Computed values

I4/mmm WSi$_2$(001)/Fd$\bar{3}$m Bi$_2$Ru$_2$O$_7$(100) interface
functional: r2SCAN+rVV10
W$_{sep}$: 2.18 J m-2
smallest cross-interface atomic separation: 1.64 angstrom

Fm-3m Ar(111) on P42/nmc HfO2(101)
functional: r2SCAN+rVV10 with HSE06 band edges
valence band offset of Ar with respect to HfO$_2$: -2.93 eV
conduction band offset of Ar with respect to HfO$_2$: 1.18 eV

Ca2ICl3 (Cm)
functional: DFT (LDA)
theoretical bandgap energy: 3.9 eV

InAl$_2$B$_2$As$_5$ (Cm, No. 8)
functional: DFT-HSE06
shortest nearest-neighbor distance: 2.092 angstrom

β-Si3N4 (P63/m), Hf on Si's site next to P on Si's site
functional: DFT-HSE06
metastable ε(2-/3-) − E$_v$: 4.40 eV
metastable E$_c$ − ε(2-/3-): 1.38 eV
metastable ε(3-/4-) − E$_v$: 5.47 eV
metastable E$_c$ − ε(3-/4-): 0.30 eV

Sm$_4$HoN$_5$ (I4, No. 79)
functional: r2SCAN shifted to the HSE06 gap
remark: 4f levels left out
theoretical offset of the absorption onset above the band gap: 0.25 eV
threshold energy for direct absorption of 10 per micrometer: 1.16 eV
direct absorption coefficient at 589 nm: 23 per μm
η$_{max}$ of an ideal 0.5 μm thick solar cell (direct transitions only): 20.2 %

Sr$_3$Co$_2$O$_5$Cl$_2$ (Imm2, No. 44)
functional: r2SCAN+U
effective mass of electrons: 4.70 m_e

Mn2FeCoC4 (I-4), -2.4% uniaxial strain along [001]
functional: PBEsol+DMFT
largest long-lived d-shell local moment in the paramagnetic state: 0.632 μB
max. instantaneous d moment: 1.939 μB
quasiparticle mass renormalization: 1.792